{"formula": "Zn2TeO5", "sg": "C2/c", "xc": "r²SCAN, from the elastic constants", "polycrystalline P-wave velocity V_P [km s⁻¹]": 5.83, "polycrystalline shear wave velocity v_s [km s⁻¹]": 2.70, "θ_D from the elastic constants C_ij [K]": 397}
{"formula": "Cu₂Cd₃As₄O₁₆", "sg": "P1", "xc": "r²SCAN+U, from the elastic constants", "polycrystalline P-wave velocity V_P [km s⁻¹]": 3.85, "polycrystalline shear wave velocity v_s [km s⁻¹]": 2.01, "θ_D from the elastic constants C_ij [K]": 268}